With r2SCAN+SOC, we obtain for electrons as charge carriers in KCuO (#139) a largest ratio of power factor to scattering time at 300 K of 10 ×10¹⁰ W/(m K² s), a largest ratio of power factor to scattering time at 600 K of 23 ×10¹⁰ W/(m K² s) and a largest ratio of power factor to scattering time at 900 K of 33 ×10¹⁰ W/(m K² s).

Calculations on holes in CsS3 (P-1) with r2SCAN+SOC yield a largest ratio of power factor to scattering time at 300 K of 5.8 ×10¹⁰ W/(m K² s) and a largest ratio of power factor to scattering time at 600 K of 6.5 ×10¹⁰ W/(m K² s).

With HSE06+SOC, we obtain for hole carriers in Ca$_{2}$NbN$_{3}$ (#15) a largest ratio of power factor to scattering time at 300 K of 4.3 ×10¹⁰ W/(m K² s), a largest ratio of power factor to scattering time at 600 K of 12 ×10¹⁰ W/(m K² s) and a largest ratio of power factor to scattering time at 900 K of 21 ×10¹⁰ W/(m K² s).

With HSE06+SOC, we obtain for holes in Pb8Zn(BO3)6 (R-3) a largest ratio of power factor to scattering time at 300 K of 6.0 ×10¹⁰ W/(m K² s), a largest ratio of power factor to scattering time at 600 K of 9.4 ×10¹⁰ W/(m K² s) and a largest ratio of power factor to scattering time at 900 K of 11 ×10¹⁰ W/(m K² s).

Calculations on electrons as charge carriers in PbAs$_{2}$O$_{6}$ (#162) with HSE06+SOC yield a largest ratio of power factor to scattering time at 300 K of 2.5 ×10¹⁰ W/(m K² s), a largest ratio of power factor to scattering time at 600 K of 6.6 ×10¹⁰ W/(m K² s) and a largest ratio of power factor to scattering time at 900 K of 12 ×10¹⁰ W/(m K² s).

Calculations on hole carriers in AgIn$_{2}$PSe$_{2}$ (#119) with r2SCAN+SOC (remark: The undoped crystal's own electrons and holes change the coefficient by 10 μV/K or more up to 10¹⁹ per cm³ at 600 K and up to 10¹⁹ at 900 K, and the second set's often at heavier doping and lower temperature too. Those values, of which some even have their sign reversed, hang on the gap, and on giving electrons and holes the same relaxation time. r2SCAN usually makes a gap too narrow. HSE06 gives these bands a gap of 0.81 eV) yield a maximum power factor divided by relaxation time at 300 K with a Seebeck coefficient magnitude of at least 100 μV/K of 11 ×10¹⁰ W/(m K² s).

With HSE06+SOC, we obtain for electrons as charge carriers in Ba$_{3}$SrGe$_{2}$ (#72) a maximum power factor divided by relaxation time at 300 K with a Seebeck coefficient magnitude of at least 100 μV/K of 2.1 ×10¹⁰ W/(m K² s) and a maximum power factor divided by relaxation time at 600 K with a Seebeck coefficient magnitude of at least 100 μV/K of 7.3 ×10¹⁰ W/(m K² s).

Calculations on hole carriers in thallium(I) formate (#52) with r2SCAN+SOC yield a largest ratio of power factor to scattering time at 300 K of 8.9 ×10¹⁰ W/(m K² s), a largest ratio of power factor to scattering time at 600 K of 18 ×10¹⁰ W/(m K² s) and a largest ratio of power factor to scattering time at 900 K of 24 ×10¹⁰ W/(m K² s).

With HSE06+SOC, we obtain for hole carriers in tetragonal yttrium oxyfluoride a largest ratio of power factor to scattering time at 300 K of 50 ×10¹⁰ W/(m K² s), a largest ratio of power factor to scattering time at 600 K of 82 ×10¹⁰ W/(m K² s) and a largest ratio of power factor to scattering time at 900 K of 97 ×10¹⁰ W/(m K² s).

With HSE06+SOC, we obtain for electrons as charge carriers in HfPtGe (#62) a largest ratio of power factor to scattering time at 300 K of 4.6 ×10¹⁰ W/(m K² s), a largest ratio of power factor to scattering time at 600 K of 12 ×10¹⁰ W/(m K² s) and a largest ratio of power factor to scattering time at 900 K of 20 ×10¹⁰ W/(m K² s).

Calculations on electrons as charge carriers in Ba$_{2}$CaS$_{3}$ (#164) with r2SCAN+SOC yield a largest ratio of power factor to scattering time at 300 K of 11 ×10¹⁰ W/(m K² s), a largest ratio of power factor to scattering time at 600 K of 29 ×10¹⁰ W/(m K² s) and a largest ratio of power factor to scattering time at 900 K of 51 ×10¹⁰ W/(m K² s).

With HSE06+SOC, we obtain for hole carriers in MgCu$_{4}$Sn (#216) a largest ratio of power factor to scattering time at 300 K of 2.8 ×10¹⁰ W/(m K² s), a largest ratio of power factor to scattering time at 600 K of 11 ×10¹⁰ W/(m K² s) and a largest ratio of power factor to scattering time at 900 K of 25 ×10¹⁰ W/(m K² s).

Calculations on electrons as charge carriers in Ga$_{5}$As$_{2}$PS$_{3}$ (#25) with HSE06+SOC yield a maximum power factor divided by relaxation time at 300 K with a Seebeck coefficient magnitude of at least 100 μV/K of 3.4 ×10¹⁰ W/(m K² s), a maximum power factor divided by relaxation time at 600 K with a Seebeck coefficient magnitude of at least 100 μV/K of 13 ×10¹⁰ W/(m K² s) and a maximum power factor divided by relaxation time at 900 K with a Seebeck coefficient magnitude of at least 100 μV/K of 37 ×10¹⁰ W/(m K² s).

With HSE06+SOC, we obtain for electrons as charge carriers in Ca$_{2}$Ag$_{3}$TaO$_{6}$ (#12) a maximum power factor divided by relaxation time at 900 K with a Seebeck coefficient magnitude of at least 100 μV/K of 24 ×10¹⁰ W/(m K² s).

With r2SCAN+SOC, we obtain for hole carriers in lead borophosphate (#152) a largest ratio of power factor to scattering time at 300 K of 15 ×10¹⁰ W/(m K² s), a largest ratio of power factor to scattering time at 600 K of 17 ×10¹⁰ W/(m K² s) and a largest ratio of power factor to scattering time at 900 K of 19 ×10¹⁰ W/(m K² s).

Calculations on hole carriers in calciotantite (CaTa$_{4}$O$_{11}$) with HSE06+SOC yield a maximum power factor divided by relaxation time at 300 K with a Seebeck coefficient magnitude of at least 100 μV/K of 5.8 ×10¹⁰ W/(m K² s).

With r2SCAN+SOC, we obtain for electrons in BaSr2AlO4F (I4/mcm) a largest ratio of power factor to scattering time at 300 K of 11 ×10¹⁰ W/(m K² s), a largest ratio of power factor to scattering time at 600 K of 29 ×10¹⁰ W/(m K² s) and a largest ratio of power factor to scattering time at 900 K of 40 ×10¹⁰ W/(m K² s).

Calculations on electrons in Ca3P3N7 (P2/c) with r2SCAN+SOC yield a maximum power factor divided by relaxation time at 300 K with a Seebeck coefficient magnitude of at least 100 μV/K of 9.3 ×10¹⁰ W/(m K² s).

With r2SCAN+SOC, we obtain for holes in Mg4Te3Se (R3m) a largest ratio of power factor to scattering time at 300 K of 4.2 ×10¹⁰ W/(m K² s), a largest ratio of power factor to scattering time at 600 K of 14 ×10¹⁰ W/(m K² s) and a largest ratio of power factor to scattering time at 900 K of 27 ×10¹⁰ W/(m K² s).

With HSE06+SOC, we obtain for electrons as charge carriers in K$_{2}$NaAlP$_{2}$ (#72) a maximum power factor divided by relaxation time at 300 K with a Seebeck coefficient magnitude of at least 100 μV/K of 7.4 ×10¹⁰ W/(m K² s).

With HSE06+SOC, we obtain for holes in Ba2CaGa2As4 (C2/m) a largest ratio of power factor to scattering time at 300 K of 17 ×10¹⁰ W/(m K² s), a largest ratio of power factor to scattering time at 600 K of 37 ×10¹⁰ W/(m K² s) and a largest ratio of power factor to scattering time at 900 K of 50 ×10¹⁰ W/(m K² s).

With r2SCAN+SOC, we obtain for holes in Mg2InPN4 (Pmn21) a largest ratio of power factor to scattering time at 300 K of 14 ×10¹⁰ W/(m K² s), a largest ratio of power factor to scattering time at 600 K of 24 ×10¹⁰ W/(m K² s) and a largest ratio of power factor to scattering time at 900 K of 32 ×10¹⁰ W/(m K² s).

With r2SCAN+SOC, we obtain for hole carriers in wurtz-stannite Ag$_{2}$ZnSiS$_{4}$ a maximum power factor divided by relaxation time at 300 K with a Seebeck coefficient magnitude of at least 100 μV/K of 9.1 ×10¹⁰ W/(m K² s).

With r2SCAN+SOC, we obtain for hole carriers in D022 niobium trialuminide (remark: The undoped crystal's own electrons and holes change the coefficient by 10 μV/K or more up to 10²¹ per cm³ at 300 K, up to 10²¹ at 600 K and up to 10²¹ at 900 K, and the second set's often at heavier doping and lower temperature too. Those values hang on the overlap, and on giving electrons and holes the same relaxation time. HSE06 gives these bands no gap) a largest ratio of power factor to scattering time at 300 K of 7.1 ×10¹⁰ W/(m K² s), a largest ratio of power factor to scattering time at 600 K of 13 ×10¹⁰ W/(m K² s) and a largest ratio of power factor to scattering time at 900 K of 20 ×10¹⁰ W/(m K² s).